crystal & symmetry & functional & result \\
\hline
Ag₂CdSnTe₄ & I4̄, tetragonal & r2SCAN+rVV10 & cell volume V (16 atoms) 533.1 Å³ \\
BaO₇Rb₂Ta₂ & I4/mmm, tetragonal & DFT (r2SCAN) & unit-cell volume 369.6 Å³; number of formula units Z 2; volume per atom 15.40 Å³ \\
Cd₃Hg₂S₄Te & R3m, rhombohedral & PET-MAD-S 1.6 (machine-learned potential) & unit-cell volume (hexagonal axes) 820.8 Å³; number of formula units Z 3 \\
Ca₂K₂O₆W & C2/m, monoclinic & DFT (r2SCAN) & cell volume V 350.5 Å³; number of formula units Z 2 \\
AcLi₂NaP₂ & P3̄m1, trigonal & PET-OMat-S (machine-learned potential) & unit cell volume (Z = 1) 122.0 Å³; volume per atom 20.34 Å³ \\
BiInSe₃ & R3m, rhombohedral & HSE06+D3 & unit cell volume (hexagonal axes) 383.9 Å³; number of atoms in the cell 15; volume per atom 25.59 Å³ \\
H₄Li₄O₃S & Pm, monoclinic & DFT (PBEsol) & unit-cell volume (Z = 1) 112.8 Å³ \\
silver copper sulfide (AgCuS) & Cmcm, orthorhombic & DFT (PBEsol) & cell volume 213.1 Å³; number of atoms in the cell 12; volume per atom 17.76 Å³ \\
BeMnVO7 & P21 & DFT (PBE) & unit cell volume 355.8 Å³; number of atoms in the cell 20; volume per atom 17.79 Å³ \\
stannite Ag₂SnTe₄Zn & - & MS-PBEl & unit-cell volume (Z = 2) 513.4 Å³; volume per atom 32.09 Å³ \\
GeO₄Ti & P6₃mc, hexagonal & rigid-ion Morse (force field) & unit cell volume 264.2 Å³; number of formula units Z 2; volume per atom 22.02 Å³ \\
AlB2-type zirconium diboride & - & hybrid DFT (HSE06) & unit cell volume (Z = 1) 30.46 Å³ \\
NaMoO3 & P63/mmc & DFT (r2SCAN) & unit cell volume 253.8 Å³; number of atoms in the cell 20; volume per atom 12.69 Å³ \\
MgCo6Ge6 & P6/mmm & PET-OMat-S (machine-learned potential) & cell volume V 171.8 Å³; number of formula units Z 1; volume per atom 13.22 Å³ \\
Cd₄Cl₄CuH₃O₄ & P3m1, trigonal & r2SCAN+rVV10 & cell volume V (Z = 1) 245.4 Å³ \\
hafnium(IV) nitride (Hf₃N₄) & Fd3̄m, cubic & r2SCAN+D3(BJ) & volume of the unit cell (Z = 8) 733.9 Å³ \\
Fe₅Ga₇Y & Imm2, orthorhombic & DFT (r2SCAN) & unit cell volume 379.9 Å³; number of formula units Z 2 \\
InTe & C2/m & r2SCAN+D3(BJ) & volume of the conventional unit cell (8 atoms) 288.9 Å³ \\
CsAlCrO4 & Imm2 & PBE+U & unit cell volume (Z = 4) 518.6 Å³ \\
In₁₅O₄₀Pb₈Sc & Cm, monoclinic & DFT (r2SCAN) & cell volume V 1910 Å³; number of atoms in the cell 128 \\
CdPSbSr₂ & Cmc2₁, orthorhombic & r2SCAN+rVV10 & cell volume (20 atoms) 599.6 Å³ \\
Be₂Br₂I₄Zn & P4̄n2, tetragonal & r2SCAN+rVV10 & unit cell volume (Z = 2) 576.0 Å³ \\
S₁₈Zn₁₉ & P4̄m2, tetragonal & DFT (r2SCAN) & unit cell volume (37 atoms) 739.3 Å³ \\
Cr₅CsSe₈ & C2/m, monoclinic & PET-OMat-S (machine-learned potential) & unit cell volume 634.0 Å³; number of atoms in the cell 28 \\
O₆SiTi₂ & P3̄1m, trigonal & DFT (PBEsol) & cell volume 82.46 Å³; number of atoms in the cell 9 \\
Mo₂Nb₅TaW₄ & I4mm, tetragonal & PET-OMat-S (machine-learned potential) & volume of the conventional unit cell 409.2 Å³; number of formula units Z 2; volume per atom 17.05 Å³ \\
BaGeMgS₄ & P2₁/m, monoclinic & r2SCAN+rVV10 & cell volume V 336.8 Å³; number of atoms in the cell 14; volume per atom 24.06 Å³ \\
MoS₄W & P6̄m2, hexagonal & rVV10 & conventional cell volume 111.4 Å³; number of formula units Z 1 \\
AuBr & P42/ncm & vdW-DF-C09 & cell volume V (Z = 4) 210.9 Å³ \\
Ni₄Pt₃RuSi₈ & Pm, monoclinic & DFT (PBE) & volume of the unit cell (16 atoms) 220.0 Å³ \\
Cd₂O₆SbSc & R3, rhombohedral & DFT (r2SCAN) & conventional cell volume (hexagonal axes) 365.7 Å³; number of atoms in the cell 30 \\
ZrO2 & Pnma & hybrid DFT (HSE06) & volume of the unit cell 173.0 Å³; number of atoms in the cell 12 \\